Simulation summary

With DFT-r2SCAN, we obtain for a ZrTiInN(10-11) slab [No. 164] (outermost layer half a plane of N, subsurface In) a workfunction of 3.9 eV.
Calculations on I-42d AgAlS2(101) on Pbam PbZrO3(001) with r²SCAN+rVV10 with HSE06 band edges yield a VBO (AgAlS2 relative to PbZrO3) of 1.07 eV and a CBO (AgAlS2 relative to PbZrO3) of 0.732 eV.